{"formula": "pyrite-type silicon diarsenide", "sg": "Pa-3, no. 205", "xc": "DFT-PBE", "unit-cell volume [Å³]": 227.6, "number of formula units Z": 4, "volume per atom [Å³]": 18.97}
{"formula": "RbFePdF6", "sg": "Pmmm, no. 47", "xc": "r²SCAN+U", "unit-cell volume (9 atoms) [Å³]": 140.1, "volume per atom [Å³]": 15.57}
{"formula": "BaScAs", "sg": "P4/nmm, no. 129", "xc": "DFT-PBEsol", "unit-cell volume (Z = 2) [Å³]": 190.8}
{"formula": "Sn2Ge2HfSi3O16", "sg": "Pmm2, no. 25", "xc": "DFT-PBEsol", "unit-cell volume (24 atoms) [Å³]": 237.7}
{"formula": "CsSr4", "sg": "R-3m, no. 166", "xc": "DFT-r2SCAN", "unit-cell volume (hexagonal axes, 15 atoms) [Å³]": 946.1}
{"formula": "RbZnCO3F", "sg": "P-6m2", "xc": "DFT-PBEsol", "unit-cell volume (Z = 1) [Å³]": 92.65, "volume per atom [Å³]": 13.24}
{"formula": "YB3O6", "sg": "P63/m", "xc": "DFT-r2SCAN", "unit-cell volume [Å³]": 306.8, "number of formula units Z": 2}
{"formula": "ZrTi3S4O4", "sg": "Cm, no. 8", "xc": "DFT-PBEsol", "unit-cell volume [Å³]": 457.4, "number of formula units Z": 2, "volume per atom [Å³]": 19.06}
{"formula": "A15 V3Ir", "xc": "r²SCAN-L", "unit-cell volume (Z = 2) [Å³]": 108.7}
{"formula": "MgZn3S4", "sg": "P3m1", "xc": "DFT-PBEsol", "unit-cell volume [Å³]": 160.1, "number of formula units Z": 1}
{"formula": "rock-salt cesium hydride", "sg": "Fm-3m, no. 225", "xc": "DFT-PBEsol", "unit-cell volume [Å³]": 245.3, "number of formula units Z": 4}
{"formula": "YLuGe2O7", "sg": "C2", "xc": "DFT-r2SCAN", "unit-cell volume (22 atoms) [Å³]": 304.9, "volume per atom [Å³]": 13.86}